DFT results

Hg3BClF3 in Cm by r2SCAN+rVV10 => volume per atom 20 A^3/atom